PBE predicts that AlZr2Te2 (space group I4/mmm) has a unit cell volume of 239.8 Å³ and a number of formula units Z of 2.

LDA gives Pd3AlPb2Br2 (space group Imm2) a unit cell volume (16 atoms) of 358.3 Å³.

TPSS predicts that WC-type tantalum monocarbide (space group P-6m2) has a unit cell volume of 23.15 Å³, a number of formula units Z of 1 and a volume per atom of 11.58 Å³.

PET-OMat-S (machine-learned potential) predicts that Ir2PtNiSi4 (space group Pm) has a unit cell volume of 113.6 Å³, a number of formula units Z of 1 and a volume per atom of 14.20 Å³.

OFR2 predicts that BaN2 (barium diazenide) (space group C2/c) has a unit cell volume (12 atoms) of 213.8 Å³ and a volume per atom of 17.82 Å³.

EAM (force field) gives TaWCo3Al3 (space group Pmm2) a unit cell volume of 116.3 Å³, a number of atoms in the cell of 8 and a volume per atom of 14.54 Å³.

MACE-MPA-0 (machine-learned potential) gives BaSrZr2O6 (space group Pmm2) a unit cell volume of 151.4 Å³, a number of formula units Z of 1 and a volume per atom of 15.14 Å³.

r2SCAN+D3(BJ) gives I2Br (space group C2) a unit cell volume of 487.0 Å³ and a number of atoms in the cell of 12.

vdW-DF-cx predicts that alpha-tantalum metal has a unit cell volume (2 atoms) of 35.61 Å³ and a volume per atom of 17.81 Å³.

r²SCAN gives NiCu2In3 (space group P3m1) a unit cell volume (Z = 1) of 111.4 Å³ and a volume per atom of 18.56 Å³.

r²SCAN gives NdZn2Al2 (space group I4/mmm) a unit cell volume of 189.8 Å³ and a number of atoms in the cell of 10.

r²SCAN predicts that NaIrSe2 (space group R-3m) has a unit cell volume (hexagonal axes, 12 atoms) of 245.5 Å³ and a volume per atom of 20.46 Å³.

PBE gives NaIrPtB2 (space group Fdd2) a unit cell volume of 584.8 Å³, a number of atoms in the cell of 40 and a volume per atom of 14.62 Å³.

r2SCAN+rVV10 gives RbAgO2 (space group Cmcm) a unit cell volume of 323.8 Å³ and a number of formula units Z of 4.

PBEsol gives SnO2 (stannic oxide) (space group I4/m) a unit cell volume (Z = 8) of 329.6 Å³.

HSE06+D3 gives Ga2PbBr6 (space group R3) a unit cell volume (hexagonal axes) of 964.1 Å³, a number of atoms in the cell of 27 and a volume per atom of 35.71 Å³.

r²SCAN predicts that ScTi5N4 (space group P-1) has a unit cell volume (Z = 2) of 236.4 Å³ and a volume per atom of 11.82 Å³.

r²SCAN predicts that Gd3Ru2Si3 (space group Cmcm) has a unit cell volume of 628.8 Å³ and a number of atoms in the cell of 32.

r2SCAN+D3(BJ) predicts that C4H16Cl6N2Pt (space group Immm) has a unit cell volume (Z = 2) of 769.8 Å³.

PET-OMAD-S+D3(BJ) (machine-learned potential) predicts that InScBN3 (space group Cm) has a unit cell volume of 133.5 Å³ and a number of formula units Z of 2.

r²SCAN gives NaIn(SeO3)2 (space group Pnma) a unit cell volume (Z = 4) of 581.6 Å³.

r2SCAN+rVV10 predicts that BiInWSe5 (space group P-1) has a unit cell volume of 1610 Å³ and a number of formula units Z of 8.

HSE06 gives Hf3Co6B3Si2Ge (space group Fmm2) a unit cell volume of 696.4 Å³ and a number of formula units Z of 4.

MACE-MPA-0 (machine-learned potential) gives CsTaO3 (caesium tantalate) (space group Pm-3m) a unit cell volume (Z = 1) of 71.46 Å³.

HSE06 gives TaNi (space group Pm-3m) a unit cell volume of 28.36 Å³ and a number of atoms in the cell of 2.

HSE06 predicts that W5AlN6 (space group P3m1) has a unit cell volume (12 atoms) of 136.6 Å³ and a volume per atom of 11.38 Å³.

r²SCAN predicts that Y2Zr2O7 (yttrium zirconate) (space group Cm) has a unit cell volume (22 atoms) of 285.6 Å³.

r2SCAN+U predicts that Co3(HPO4)(PO4)(OH)2 (space group P1) has a unit cell volume (18 atoms) of 177.5 Å³.

r2SCAN+D3 predicts that calcite-type gallium orthoborate (space group R-3c) has a unit cell volume (hexagonal axes) of 255.6 Å³ and a number of atoms in the cell of 30.

PBE gives A15 V3Ge (space group Pm-3n) a unit cell volume (Z = 2) of 107.9 Å³.

r2SCAN+D3 gives orthorhombic lanthanum gallium oxide a unit cell volume of 234.2 Å³ and a number of atoms in the cell of 20.

LDA gives GeBiSbTe4 (space group R3m) a unit cell volume (hexagonal axes) of 644.0 Å³, a number of atoms in the cell of 21 and a volume per atom of 30.67 Å³.